Calculations on V3Ir on ZnO(10-10) with r2SCAN with HSE06 band edges (remark: this method failed its lab check) yield an n-SBH of -0.11 eV and a p-SBH of 2.61 eV.

Calculations on B4Fe4PdPt [No. 83] (treated as non-magnetic) with PBEsol+SOC yield a calculated E_gap of 0.00 eV.

Calculations on AuMgPdTi [No. 216] with r2SCAN yield a G of 42.2 GPa, a tensile modulus of 115 GPa, a Poisson's ratio ν of 0.36, a crystallographic density Dx of 9.52 g/cm³, a bulk modulus B of 134 GPa and an AU of 1.5.

Calculations on the O 1s core level of Ba2YNbO6 [Fm-3m] (reference: IrO2, in space group 136) with r2SCAN yield a binding energy with respect to the top of the valence band of 527.55 eV, a core-level shift (CLS) of -2.45 eV, an initial-state contribution to the core-level shift of -3.80 eV and a relaxation contribution to the binding energy shift of 1.35 eV.

With r2SCAN+rVV10, we obtain for Fm-3m SrTe(100) on I41/a SrMoO4(001) a work of interfacial separation of 0.46 J m⁻², a minimum distance across the interface d_min of 2.58 angstrom and an interface dipole of 0.19 eV.

Calculations on NaSb [P21/c] with HSE06 yield a calculated E_gap of 0.90 eV. In experiments on NaSb (P21/c), the band gap is 0.82 eV.

Calculations on AsCdGePSn [No. 1] (at 600 kelvin) with r2SCAN yield a median phonon mean free path for heat conduction of 15 nm, a median heat-carrier speed of 1.9 km s⁻¹ and a median τph (heat carriers) of 7.6 ps.

Calculations on CrN3NbTa [No. 156] with PBEsol yield a D(E) averaged from about 0.2 eV below to about 0.2 eV above EF of 0.396 states/eV per atom, a spin polarization near the Fermi level of -17.35 % and a largest local spin magnetic moment μ_spin of 2.120 μ_B.

Calculations on crystalline Ta3Al on amorphous Al2O3, interfacial oxygen 4.5 nm⁻² with r2SCAN with HSE06 band edges (remark: a learned potential made the glass; doubtful) yield a p-SBH of 4.59 eV.

Calculations on RbPu(CO3)2 [C2/c] with r2SCAN yield an electron DOS effective mass of 37 mₑ, an electron effective density of states (Nc) at 300 K of 5.7e+21 cm⁻³, an energy separation to the next conduction band of the same spin of 0.00 eV, a density of states effective mass of holes of 34 mₑ, an effective density of states for holes at T = 300 K of 5.1e+21 cm⁻³ and a splitting between the top valence band and the next same-spin band of 0.00 eV.

With r2SCAN+rVV10, we obtain for Pnma NaMgF3(010) on Pbca HfO2(011), fit 2 a work of interfacial separation of 1.48 J m⁻², a minimum distance across the interface d_min of 1.98 angstrom and an interface dipole of -0.662 eV.

With r2SCAN with HSE06 band edges, we obtain for Na vacancy in NaSi [C2/c] (site 8f at 0.13 0.09 0.46) a (0/−) defect level above the top of the valence band of 0.05 eV and a (0/−) defect level below the bottom of the conduction band of 1.63 eV.

With r2SCAN and r2SCAN+rVV10, we obtain for As2CaSrZn [No. 36] an optical permittivity ε_opt of 9.12, a vibrational part of the static dielectric constant of 6.88, a refractive index n of 3.02, a birefringence δ of 0.071, a below-gap reflectance of 0.253 and an electronic part of the polarisability (αel) of 21.5 Å³ per formula unit.

With r2SCAN+rVV10, we obtain for C15H11CuN11 [No. 2] a Vzz at the Cu nucleus of -12.9 ×10²¹ V/m², a η of the EFG at Cu of 0.74, an abs(CQ) for Cu of 68.9 MHz and a highest pure quadrupole resonance frequency of copper of 37.5 MHz.

With r2SCAN+SOC, we obtain for FeHf5Zn4 [No. 123] an orbital moment of Fe for c-axis magnetisation of 0.048 μ_B.

Calculations on a neutral Sb vacancy in Zr4AlC2Sb [P-6m2] (32-atom cell) with r2SCAN yield a D(E) averaged from about 0.4 eV below to about 0.4 eV above EF of 0.439 states/eV per atom.

With r2SCAN+rVV10 with HSE06 band edges, we obtain for NaH(100) grown on AlAsO4(01-12) a valence band offset ΔEv (positive if lower in the substrate) of 2.57 eV and a conduction band offset ΔEc (positive if lower in the substrate) of 1.23 eV.

With PBEsol, we obtain for Cd2SnO4 [Pbam] a calculated E_gap of 0.48 eV.

Calculations on ReV2W [No. 225] with r2SCAN yield a crystallographic density Dx of 13.92 g/cm³, a signed distance to the hull of all other phases (positive above) of 15 meV per atom, an energy of cohesion of 6.51 eV per atom and a Fermi-level density of states of 0.43 per eV per atom.

Calculations on S6Sn5 [No. 12] with r2SCAN+rVV10 yield a formation enthalpy of -0.43 eV per atom.

Calculations on Ta_Mo in AgMoO6P [No. 14] (4e Wyckoff site, (x, y, z) = (0.38, 0.6, 0.13)) with r2SCAN with HSE06 band edges yield a zero-phonon line for electron capture in charge state 0 of 2.06 eV, a relaxation energy for electron capture in charge state 0 of 0.82 eV, an average phonon energy ⟨ħω⟩ for electron trapping at a defect of charge 0 of 62 meV, a classical nonradiative multiphonon (NMP) barrier for electron capture in charge state 0 of 0.47 eV, a photoluminescence peak energy for radiative recombination of a conduction-band electron with the defect in charge state 0 of 1.24 eV and a free-to-bound emission linewidth at 300 K (electron capture in charge state 0) of 0.58 eV.

Calculations on NOS2 [No. 2] (at 8 GPa) with HSE06+D3(BJ) yield a calculated E_gap of 2.19 eV.

With r2SCAN+rVV10 shifted to the HSE06 gap, we obtain for Bi2TeS5 [Cmcm] a long-wavelength index of refraction of 3.72, an optical permittivity ε_opt of 13.8, a refractive index at 589 nm of 3.88, a long-wavelength refractive-index anisotropy of 1.853, a double refraction for 589 nm light of 1.291 and an optical absorption edge at 1 μm⁻¹ (direct transitions only) of 0.91 eV.

Calculations on CN3Zr4 [No. 221] with r2SCAN yield a DOS at the Fermi level of 0.29 per eV per atom.

With r2SCAN, we obtain for Ag4SF3 [P2/c] a plasma energy of 1.60 eV, a Fermi-surface rms average of vF of 1.83 ×10⁵ m/s, a ρ·λ of 37.7 ×10⁻¹⁶ Ω m², a minimum plasma energy ħω_p of 1.04 eV, a largest principal plasma frequency of 2.26 eV and a ρ0λ along the best axis of 20.8 ×10⁻¹⁶ Ω m².

With PBEsol, we obtain for CuGeS4Y [No. 82] a wavenumber of the lowest-lying optical phonon at the Brillouin zone centre (negative if imaginary) of 58.66 1/cm.

Calculations on FrI3Zn [No. 36] (at 300 kelvin) with r2SCAN+rVV10 yield a frequency at 50% cumulative lattice thermal conductivity of 18 1/cm and a frequency at 90% cumulative lattice thermal conductivity of 69 1/cm.

With r2SCAN, we obtain for Au4CuZn5 [No. 123] a formation enthalpy of -0.19 eV per atom.

With r2SCAN+rVV10 with HSE06 band edges, we obtain for Cr on Sn's site in MgSnAsP [I212121] a zero-phonon line energy E_ZPL for capture of a hole by the defect with charge -1 of 1.14 eV, a relaxation energy for hole capture in charge state -1 of 0.17 eV, a mean phonon energy Eph for capture of a hole by the -1 charge state of 27 meV, a lower limit on the Huang–Rhys factor for hole capture by a center of charge -1 of 6.3, a classical barrier ΔEb for non-radiative hole capture in the -1 charge state of 1.37 eV and an Eem (radiative h⁺ capture, initial charge -1) of 0.97 eV.

Calculations on CaHfIr2Ta [No. 119] with r2SCAN yield a Ca 3d PDOS at EF (states/eV/Ca atom) of 0.31, a Hf 5d PDOS at EF (states/eV/Hf atom) of 0.63, a Ta 5d PDOS at EF (states/eV/Ta atom) of 0.91 and an Ir 5d PDOS at EF (states/eV/Ir atom) of 0.20.

Calculations on Cs3F6Ir [No. 12] with HSE06 yield a calculated minimum direct energy gap of 4.74 eV, a calculated band gap including spin-orbit coupling of 4.24 eV and a calculated smallest direct gap including spin–orbit coupling (SOC) of 4.28 eV.

With r2SCAN, we obtain for In2O5Sn [No. 63] an electron occupation of the 5s subshell per tin atom of 0.6, a mean energy of the filled tin 5s states measured from the valence band edge of -6.04 eV, an electron occupation of the 5p subshell per tin atom of 0.9, a mean energy of the filled tin 5p states measured from the valence band edge of -3.29 eV, an electron occupation of the 5s subshell per indium atom of 0.6 and a mean energy of the filled indium 5s states measured from the valence band edge of -4.57 eV.